Computed values

La3BO3N2 (Pnma) by DFT-r2SCAN -> bulk elastic modulus 133 GPa
CuP10 (P-1) by HSE06 with spin–orbit coupling -> intrinsic σ/τ along the most conductive axis at 900 K 0.00076 ×10¹⁸ per Ω m s, electrical conductivity divided by relaxation time (undoped, second-best conducting axis, 900 K) 0.00036 ×10¹⁸ per Ω m s, σ3/τ (undoped, 900 K) 0.00014 ×10¹⁸ per Ω m s
BaAu4 (C2/m) by DFT-r2SCAN -> nearest-neighbour spacing d(Au–Au) 2.70 Å, nearest-neighbour Ba–Au distance 3.48 Å
VP (Pnma) by DFT-r2SCAN -> density of states at the Fermi level 0.36 per eV per atom